DFT results

r2SCAN meta-GGA predicts that the Ga 2p XPS peak of monoclinic GaAl3N4 (space group Pm) (reference: gallium, in space group 64) has a core-level-to-VBM binding energy difference of 1115.24 eV, a chemical shift of the core level of -1.16 eV, a core-level shift in the initial-state approximation of -2.77 eV and a screening contribution to ΔEB of 1.60 eV.

r2SCAN meta-GGA gives the O 1s XPS peak of palmierite-type Ba3Nb2O8 (reference: IrO2, in space group 136) a core-level-to-VBM binding energy difference of 527.46 eV, a chemical shift of the core level of -2.54 eV, a core-level shift in the initial-state approximation of -4.02 eV and a screening contribution to ΔEB of 1.48 eV.

HSE06 hybrid DFT predicts that the B 1s XPS peak of triclinic Ba3Si2B6O16 (space group P-1) has a core-level-to-VBM binding energy difference of 188.81 eV.

r2SCAN meta-GGA predicts that the Nb 3d XPS peak of trigonal Mg3Nb6O11 (space group P-3m1) (reference: niobium, in space group 229) has a core-level-to-VBM binding energy difference of 204.29 eV and a core-level shift in the initial-state approximation of 1.28 eV.

HSE06 hybrid DFT predicts that the Cu 2p3/2 core level of CuInCr4S8 (space group F-43m) has a core-level-to-VBM binding energy difference of 928.99 eV.

HSE06 hybrid DFT gives the O 1s XPS peak of scheelite SrWO4 (space group I41/a) a core-level-to-VBM binding energy difference of 526.62 eV.

HSE06 hybrid DFT gives the In 3d5/2 XPS peak of rhombohedral ZnInAsTe (space group R3m) a core-level-to-VBM binding energy difference of 441.31 eV.

HSE06 hybrid DFT predicts that the Al 2p3/2 XPS peak of AlAs has a core-level-to-VBM binding energy difference of 72.63 eV.

HSE06 hybrid DFT gives the Y 3d5/2 XPS peak of monoclinic Y2MoO6 (space group C2/c) a core-level-to-VBM binding energy difference of 153.68 eV.

HSE06 hybrid DFT gives the Zr 3d5/2 XPS peak of monoclinic ZrSe3 (space group P21/m) a core-level-to-VBM binding energy difference of 178.95 eV.

r2SCAN meta-GGA gives the Cu 2p core level of Cu2ZnSiS4 (space group Pmn21) (reference: copper, in space group 225) a core-level-to-VBM binding energy difference of 932.43 eV, a chemical shift of the core level of -0.27 eV, a core-level shift in the initial-state approximation of -1.39 eV and a screening contribution to ΔEB of 1.13 eV.

HSE06 hybrid DFT gives the Sn 3d5/2 XPS peak of monoclinic Cs4SnO4 (space group P21/c) a core-level-to-VBM binding energy difference of 480.69 eV.